Simulation summary

- TiWCu (101) surface [P4/nmm, #129], WCu termination above Ti: r2SCAN γ_surf 2.9 J/m²
- Cd4BeSe5 [I-4, #82]: r²SCAN's bands fitted to HSE06's (with spin-orbit coupling) bandgap of the input band structure (HSE06 with SOC) 1.79 eV